Within DFT (r2SCAN), YTi4Rh5 (P4/mmm, no. 123) is found to have an imaginary part of the dielectric constant due to interband transitions at 0.5 eV of 65, an imaginary part of the dielectric constant due to interband transitions at 0.75 eV of 59, an imaginary part of the dielectric constant due to interband transitions at 1 eV of 33, an imaginary part of the dielectric constant due to interband transitions at 1.25 eV of 22, an imaginary part of the dielectric constant due to interband transitions at 1.5 eV of 21 and an imaginary part of the dielectric constant due to interband transitions at 2 eV of 16.
Fe2ZrGe (Fm-3m, no. 225) was studied in DFT (r2SCAN), where its imaginary part of the dielectric constant due to interband transitions at 3 eV equals 19 and its imaginary part of the dielectric constant due to interband transitions at 5 eV equals 12.